First-principles data

r2SCAN+D4 predicts that BiBr3 (space group Pnnm) has a density of 5.38 g/cm³ and an energy above competing phases of 20 meV/atom. As measured, BiBr3 (P21/c) has a density of 5720 kg/m³ (298 K). r2SCAN predicts that monoclinic NiGeTe (space group P2₁/c) has a density of 7.52 g/cm³, a cohesive energy of 3.77 eV/atom and a states at Fermi level of 0.232 per eV per atom. r2SCAN gives orthorhombic Zr₅Cr₅P₅H₃ (space group Pmmn) a density of 6.06 g/cm³, an energy above competing phases of 125 meV/atom, a cohesive energy of 4.68 eV/atom and a states at Fermi level of 0.38 per eV per atom. PBE predicts that orthorhombic YB₃ (space group Pbam) has a density of 4.37 g/cm³, a cohesive energy of 6.19 eV/atom and a states at Fermi level of 0.21 per eV per atom. PBE gives CrVO4-type indium phosphate a density of 4.57 g/cm³ and a cohesive energy of 5.04 eV/atom. When it is measured, the density is 4.9 g/cm³. PBE predicts that monoclinic BaMgSnS₄ (space group Cc) has a density of 3.32 g/cm³, an energy above competing phases of 28 meV/atom and a cohesive energy of 3.88 eV/atom. r2SCAN+rVV10 predicts that orthorhombic K₂Se₃ (potassium triselenide) (space group Cmc2₁) has a density of 3.50 g/cm³, an energy above competing phases of -40 meV/atom and a cohesive energy of 2.95 eV/atom. Measurements on it find a density of 3.31 g/cm³ (directly measured, not X-ray density). r2SCAN predicts that triclinic TaTcO₄ (space group P1̄) (without spin polarization) has a density of 8.58 g/cm³, a cohesive energy of 6.56 eV/atom and a states at Fermi level of 0.445 per eV per atom. r2SCAN gives elpasolite Rb₂NaYF₆ (space group Fm3̄m) a density of 3.83 g/cm³ and a cohesive energy of 4.78 eV/atom. r2SCAN predicts that hexagonal V₂BeB₆ (space group P6/mmm) has a density of 4.27 g/cm³, a cohesive energy of 6.04 eV/atom and a states at Fermi level of 0.26 per eV per atom. PBE predicts that rhombohedral CuCrCl₃ (space group R3̄c) has a density of 3.59 g/cm³, an energy above competing phases of 235 meV/atom, a cohesive energy of 3.10 eV/atom and a states at Fermi level of 0.29 per eV per atom. r2SCAN gives hexagonal SrLaAu₂Si₂ (space group P6̄m2) (without spin polarization) a density of 7.81 g/cm³, a cohesive energy of 4.48 eV/atom and a states at Fermi level of 0.41 per eV per atom. vdW-DF-cx predicts that rhombohedral Pb₂TeBr₂ (space group R3̄m) has a density of 6.71 g/cm³. r2SCAN predicts that delafossite silver aluminate (space group R3̄m) has a density of 6.29 g/cm³, an energy above competing phases of -59 meV/atom and a cohesive energy of 5.22 eV/atom. PBE predicts that orthorhombic Mo₂N (dimolybdenum nitride) (space group Pnnm) has a density of 9.31 g/cm³, an energy above competing phases of 8 meV/atom, a cohesive energy of 6.23 eV/atom and a states at Fermi level of 0.63 per eV per atom. In experiments on Mo2N (phase not stated), the density is 9.46 g/cm³. r2SCAN+rVV10 predicts that hexagonal antiperovskite Ba3SbN (space group P63/mmc) has a density of 5.59 g/cm³, an energy above competing phases of -148 meV/atom and a cohesive energy of 3.99 eV/atom. PBE gives tetragonal LiNiPtGa₄ (space group P4/mmm) a density of 8.56 g/cm³, an energy above competing phases of -16 meV/atom, a cohesive energy of 3.72 eV/atom and a states at Fermi level of 0.35 per eV per atom. PBE predicts that stangersite (SnGeS3) (space group P21/c) has a density of 3.37 g/cm³, an energy above competing phases of -8 meV/atom and a cohesive energy of 3.61 eV/atom. In the lab, it shows a density of 3.879 g/cm³ (monoclinic, calculated from X-ray cell). r2SCAN+U+rVV10 gives monoclinic Na₂CuV₂F₁₄ (space group P2₁/c) a density of 2.75 g/cm³ and an energy above competing phases of 58 meV/atom. r2SCAN+rVV10 predicts that orthorhombic NbO₂Cl (niobium dioxide chloride) (space group Ama2) has a density of 3.66 g/cm³, an energy above competing phases of 24 meV/atom and a cohesive energy of 5.96 eV/atom. r2SCAN+D4 gives (AsH2Cl)(PH2Cl) (space group P1) a density of 2.16 g/cm³ and an energy above competing phases of 128 meV/atom. r2SCAN+rVV10 predicts that orthorhombic CaSn₂Cl₆ (space group Amm2) has a density of 3.68 g/cm³, an energy above competing phases of 19 meV/atom and a cohesive energy of 3.62 eV/atom. r2SCAN gives NaV2O4 (space group Cmcm) (no spin) a density of 4.68 g/cm³, a cohesive energy of 5.53 eV/atom and a states at Fermi level of 0.519 per eV per atom. r2SCAN predicts that tetragonal NaZnP (space group P4/nmm) has a density of 3.56 g/cm³, an energy above competing phases of 21 meV/atom and a cohesive energy of 2.51 eV/atom.